At the DFT (r2SCAN) level, trigonal BaSi2 (P-3m1) shows a London penetration depth without defects in r2SCAN, with any correction for spin-orbit coupling of 66 nm, a coherence length without defects in r2SCAN, with any correction for spin-orbit coupling of 6229 nm, a product of λ and the phonons' mean square energy in r2SCAN, with any correction for spin-orbit coupling of 253 meV², a logarithmic mean energy of the phonons that couple in r2SCAN, with any correction for spin-orbit coupling of 21.3 meV and a thermodynamic critical field at 0 K of 1 mT.